DFT results

## tetradymite-type Sb₂Te₂Se, element: Sb
r²SCAN+rVV10, harmonic, at constant volume results
harmonic vibrational heat capacity at 298 K calculated with r2SCAN: 122.5 J/(mol K)

## monoclinic Ca₄Ir₈As₇ [P2₁/m]
r2SCAN results
energy above the ground-state hull: 0.0 meV per atom
E_coh: 5.22 eV atom⁻¹
D(E_F): 0.42 per eV per atom
Sommerfeld constant without mass enhancement: 19.0 mJ/(mol K²)
ρ_calc: 10.43 g cm⁻³
formation energy with SOC: -0.711 eV atom⁻¹

## tetragonal Ni₅SnP [P4/mmm]
r2SCAN results
energy above the ground-state hull: 0.0 meV per atom
E_coh: 4.62 eV atom⁻¹
D(E_F): 0.62 per eV per atom
Sommerfeld constant without mass enhancement: 10.29 mJ/(mol K²)
ρ_calc: 8.66 g cm⁻³
formation energy with SOC: -0.346 eV atom⁻¹

## tetragonal Sc₆Ru₄FeCo [P4/mmm], +1% uniaxial strain along [100]
PBEsol+DMFT results
Sommerfeld constant: 56.70 mJ/(mol K²)